DFT results

Q: What does DFT-PBEsol give for hexagonal Cu3O2Se (space group No. 187)?
A: The unit-cell volume (12 atoms) is 160.1 Å³.

Task: estimate the DFT-PBEsol result for trigonal YSiS (space group No. 156).
Answer: unit cell volume 974.4 Å³ and number of formula units Z 16

Q: What does DFT-PBE give for Pd2GeSi (space group P21/m)?
A: The conventional cell volume is 126.8 Å³, the number of formula units Z is 2 and the volume per atom is 15.85 Å³.

Q: What does r2SCAN+rVV10 give for monoclinic SbO(SO4)F (space group No. 14)?
A: The unit cell volume is 387.2 Å³ and the number of formula units Z is 4.

Q: What does DFT-PBEsol give for WZ InAs?
A: The volume of the unit cell (Z = 2) is 113.0 Å³ and the volume per atom is 28.24 Å³.

Task: estimate the DFT-r2SCAN result for orthorhombic Zr4BN3 (space group No. 65).
Answer: unit cell volume 202.9 Å³, number of formula units Z 2 and volume per atom 12.68 Å³

Task: estimate the HSE06+D3 result for triclinic C4H15B11Br6Pb (space group No. 2).
Answer: cell volume 1037 Å³ and number of formula units Z 2

Task: estimate the DFT (LDA) result for η-Ti4Ni2O.
Answer: volume of the unit cell 1355 Å³ and number of formula units Z 16

Q: What does DFT-r2SCAN give for tetragonal LaPtGa6 (space group No. 123)?
A: The volume of the unit cell is 152.1 Å³ and the number of atoms in the cell is 8.

Task: estimate the DFT (LDA) result for hexagonal TiIrPt (space group No. 194).
Answer: unit cell volume 86.91 Å³ and number of formula units Z 2

Task: estimate the r2SCAN+rVV10 result for trigonal PdAuCuSn2 (space group No. 156).
Answer: conventional cell volume (Z = 1) 94.52 Å³

Q: What does DFT-r2SCAN give for hexagonal Ti2Nb3W5Si8N22 (space group No. 187)?
A: The volume of the unit cell is 416.4 Å³ and the number of atoms in the cell is 40.

Q: What does r2SCAN+rVV10 give for triclinic CsBi2Br7 (space group No. 2)?
A: The conventional cell volume (Z = 2) is 715.8 Å³ and the volume per atom is 35.79 Å³.

Task: estimate the rigid-ion Morse (force field) result for monoclinic ordered Ge0.4Si0.6O2 (space group No. 5).
Answer: volume of the unit cell (30 atoms) 713.8 Å³

Q: What does DFT-r2SCAN give for ScAg2Zn (space group P4mm)?
A: The cell volume V is 70.98 Å³ and the number of formula units Z is 1.

Q: What does DFT-r2SCAN give for CaMg2P2 (space group P-3m1)?
A: The unit-cell volume is 107.7 Å³ and the number of formula units Z is 1.

Task: estimate the DFT-r2SCAN result for cubic Y12Fe6In (space group No. 204).
Answer: unit cell volume (38 atoms) 952.7 Å³

Q: What does DFT-r2SCAN give for orthorhombic Pb6S2Te3Se (space group No. 38)?
A: The cell volume (Z = 2) is 759.4 Å³ and the volume per atom is 31.64 Å³.

Q: What does optB88-vdW give for nickelphosphide (Ni3P)?
A: The conventional cell volume is 353.3 Å³ and the number of formula units Z is 8.

Q: What does DFT-PBE give for tetragonal Rb2Mg2SbBi (space group No. 99)?
A: The volume of the unit cell is 215.3 Å³ and the number of formula units Z is 1.

Q: What does DFT-HSE06 give for La3In2Ga (space group P-3m1)?
A: The unit cell volume is 177.6 Å³ and the number of formula units Z is 1.

Task: estimate the MACE-MPA-0 (machine-learned potential) result for tetragonal InAuO (space group No. 123).
Answer: unit cell volume (Z = 1) 53.62 Å³

Q: What does DFT-r2SCAN give for trigonal ZrTiNbN3 (space group No. 156)?
A: The cell volume is 64.51 Å³ and the number of formula units Z is 1.

Task: estimate the DFT-r2SCAN result for tetragonal Mg2PdH4 (space group No. 139).
Answer: conventional cell volume (14 atoms) 126.6 Å³